Calculated properties

With r²SCAN, we obtain for the Sr-Y compound SrY5 (space group Amm2) a states at the Fermi level of 0.93 per eV per atom.
With r²SCAN+rVV10, we obtain for the rubidium potassium cadmium bromide Rb2KCdBr5 (space group I4/mcm) an electron mass (in the ab plane) of 0.48 m_e and an electron mass (along c) of 0.44 m_e.
Calculations on Ru2MnSb (space group Fm-3m) with r²SCAN yield a nearest neighbours (Ru–Mn) of 2.69 Å and a nearest neighbours (Ru–Sb) of 2.69 Å.
With HSE, we obtain for CrPSe3 (space group P21/m) a theoretical band gap of 0.92 eV.
Calculations on the francium copper vanadium sulfide Fr2CuVS4 (space group Fddd) with r²SCAN+rVV10 yield an energy above hull of 0.0 meV/atom, a density of 4.85 g/cm³ and a formation energy with spin-orbit coupling of -1.211 eV/atom.
With r²SCAN+U+rVV10, we obtain for CuN4O10 (space group P21/m) an electrons per atom (filled shells, Cu 3d) of 9.2, a band centre from the valence band top (filled shells, Cu 3d) of -3.27 eV, an electrons per atom (filled shells, N 2p) of 1.9, a band centre from the valence band top (filled shells, N 2p) of -8.00 eV, an electrons per atom (filled shells, O 2p) of 4.3 and a band centre from the valence band top (filled shells, O 2p) of -3.72 eV.
Experimentally, CaB6 (Pm-3m) has a = 4.153 Å (CaB6 type). Calculations on the calcium boride CaB6 (space group Pm-3m) with B3LYP yield a lattice constant a of 4.145 Å.
Calculations on the scandium zirconium rhodium germanide Sc2ZrRh5Ge2 (space group P4/mbm) with r²SCAN yield a permittivity at 633 nm (ε1) of 4.1 and a permittivity at 633 nm (ε2) of 17.
Calculations on the potassium scandium sulfide K3ScS3 (space group C2/m) with HSE yield a theoretical band gap of 3.65 eV.
Calculations on Cd6S2Te3Se (space group P1) (on the lattice of Hg6S2Te3Se) with SevenNet-l3i5+D3(BJ) (machine-learned potential) (remark: without LO-TO splitting) yield a top optical phonon of 253 cm-1.
Calculations on the vanadium cobalt arsenide VCoAs (space group P-62m) with r²SCAN yield a states at the Fermi level of 0.55 per eV per atom.
With r²SCAN+rVV10, we obtain for O and S on each other's sites in SO3 (space group P21/c) (charge: 0) (remark: ends as another defect, in which an exchanged atom lies far from the site that it was given) an energy to exchange two nearby atoms of 6.70 eV.
With r²SCAN with HSE06 band edges, we obtain for an aluminum-for-tin substitution in strontium hafnium tin oxide Sr4Hf3SnO12 (space group P-1) (remark: further charges may be stable) an emission width at 300 K (electron capture at charge 0) of 0.67 eV.
With HSE, we obtain for the (1 0 0) surface of gadolinium copper germanide GdCu2Ge2 (space group I4/mmm) (film thickness 8.1 Å) a net moment of 1.48 μB/atom.
With PBE0, we obtain for Hf on Si's site next to S on O's site in alpha-quartz SiO2 (space group P3221) (remark: some electrons of Hf_Si–S_O(-2) may be the host's own; the host may rearrange around Hf_Si–S_O(-2)) a transition level above valence band (0/-2) of 7.47 eV.
Calculations on the iron gallium sulfide FeGa2S4 (space group I-42m) with r²SCAN shifted to the HSE06 gap yield a refractive index at long wavelengths of 2.27, an electronic permittivity of 5.15, a refractive index at 589 nm of 2.36, a birefringence at long wavelengths of 0.056, a birefringence at 589 nm of 0.067 and a Abbe number of 18.